When MgPd₉In₂ (P4/mmm) is calculated with DFT-r2SCAN, the real part of the dielectric constant at a wavelength of 633 nm is -7.6 and the imaginary part of the dielectric function at 633 nm is 26.